DFT results

Compound; Symmetry; Method; Remark; Result
lutetium tantalate; I4₁/a; PBEsol; -; "cell volume (24 atoms) 280.5 Å³; volume per atom 11.69 Å³"
TiTaRhIr; I4̄m2; r²SCAN; -; cell volume (Z = 2) 122.6 Å³
vacancy-ordered double perovskite rubidium hexabromostannate; Fm3̄m; HSEsol; -; cell volume (36 atoms) 1204 Å³
Nb₅Au; P4/mmm; r²SCAN; -; "cell volume 107.6 Å³; number of atoms in the cell 6"
anatase TiO2; I41/amd; r²SCAN; -; "cell volume 137.5 Å³; number of atoms in the cell 12"
BaCaCo₂Si₂; P4mm; MACE-MPA-0 (machine-learned potential); doubtful: it relaxed to a cell whose proportions differ from the given one's by over 8%; "cell volume 132.1 Å³; number of formula units Z 1"
Na4MgTe2Cl2; I4/mmm; LDA; -; cell volume (Z = 2) 437.4 Å³
Li₂MgIn; Fm3̄m; PBEsol; -; cell volume (16 atoms) 291.2 Å³
HgGeS; P2₁/m; r2SCAN+rVV10; -; "cell volume 145.4 Å³; number of formula units Z 2; volume per atom 24.24 Å³"
Cs₃Gd₂Cl₉; P3̄m1; r2SCAN+rVV10; -; "cell volume 450.2 Å³; number of formula units Z 1; volume per atom 32.16 Å³"
CoNi₂Si₆; P3̄m1; PBE; -; "cell volume (Z = 1) 118.7 Å³; volume per atom 13.19 Å³"
KGeAs; R3m; r2SCAN+rVV10; -; cell volume (hexagonal axes, 9 atoms) 242.0 Å³
α-Ga2O3; R-3c; r²SCAN; -; cell volume (hexagonal axes, Z = 6) 289.2 Å³
MgSnO₂; P4mm; PBE+D3(BJ)+U; -; cell volume (4 atoms) 68.24 Å³
Ni₃Sb; P6₃/mmc; PBEsol; -; cell volume (8 atoms) 99.46 Å³
AgCuO₂; C2/m; r2SCAN+U+rVV10; -; "cell volume 92.32 Å³; number of atoms in the cell 8"
Ta₂Ti; I4/mmm; PET-OMAD-S (machine-learned potential); -; cell volume (6 atoms) 103.1 Å³
ZrTi₂V₆Mn₃; Immm; r²SCAN; -; "cell volume 328.1 Å³; number of formula units Z 2; volume per atom 13.67 Å³"
HgMoNiIr; I4/mmm; LDA; -; cell volume (Z = 4) 228.0 Å³
Cu₂HgGeTe₂SSe; Cm; LDA; -; cell volume (16 atoms) 378.3 Å³
RaCd2As2; P-3m1; r²SCAN; -; "cell volume 144.2 Å³; number of atoms in the cell 5; volume per atom 28.83 Å³"
ReTeSCl₄; I4̄; r2SCAN+rVV10; -; cell volume (Z = 8) 1527 Å³
Sc₂TeSe; P6₃/mmc; r²SCAN; -; "cell volume 180.6 Å³; number of formula units Z 2"
GeSn3; P-4m2; GFN1-xTB (tight binding); -; "cell volume 124.2 Å³; number of formula units Z 1"
Mg₂ZnBeTe₄; Pmn2₁; r²SCAN; -; "cell volume 471.5 Å³; number of formula units Z 2"
fluorite-type Al2Cu; Fm-3m; r²SCAN; -; "cell volume 188.3 Å³; number of formula units Z 4"
La₂O₂(O₂); C2/m; r²SCAN; -; "cell volume 185.9 Å³; number of formula units Z 2; volume per atom 15.49 Å³"
Ga₄SbAs₃; P4̄3m; PET-OMat-S (machine-learned potential); -; "cell volume 202.8 Å³; number of formula units Z 1; volume per atom 25.35 Å³"
CoPtNi; P3m1; PBEsol; -; "cell volume (3 atoms) 36.86 Å³; volume per atom 12.29 Å³"
Rb₂K₁₂Se₇; P6̄; r²SCAN; -; "cell volume 747.8 Å³; number of atoms in the cell 21"
Ti₂ZrCN₂; I4mm; PBEsol; -; "cell volume 125.7 Å³; number of formula units Z 2; volume per atom 10.47 Å³"
GeSnSTe; P4/mmm; rev-vdW-DF2; -; "cell volume 103.7 Å³; number of formula units Z 1"